According to r²SCAN, Co₄Mn₅B₂ (space group #141) has a cell volume V of 460.2 Å³ and a number of formula units Z of 4.

According to r²SCAN, Ir₂MoV₃B₄ (space group #25) has a unit-cell volume of 103.3 Å³ and a number of formula units Z of 1.

According to SevenNet-l3i5 (machine-learned potential), CdZnPb2Sb4 (space group I-4) has a volume of the unit cell of 582.2 Å³ and a number of atoms in the cell of 16.

According to HSE, ilmenite-type NbLiO₃ (space group #148) has a unit cell volume (hexagonal axes, 30 atoms) of 334.5 Å³.